Simulation summary

1T-tin(IV) selenide (P-3m1), temperature: 300 / derived from AMSET without the carriers' screening of phonons (r²SCAN's bands fitted to HSE06's, with spin-orbit coupling), and from the phonons' Boltzmann equation (r²SCAN+rVV10) / peak n-type ZT at 600 K with the lattice thermal conductivity scaled from 300 K: 0.35